Simulation summary

crystal & symmetry & method & enthalpy of formation [eV per atom] \\
\hline
CuP$_4$Se$_3$Cl & P2$_1$/c, No. 14 & r2SCAN+rVV10 & -0.24 \\